Calculated properties

triclinic copper metavanadate in P-1 by G0W0 from HSE06 => G0W0/HSE06 lowest spin-allowed direct bandgap 4.26 eV, exchange splitting of the conduction band minimum from G0W0 on top of HSE06 0.00 eV, HSE06+G0W0 band gap 4.18 eV, VBM exchange splitting ΔE_ex (G₀W₀/HSE06) 0.00 eV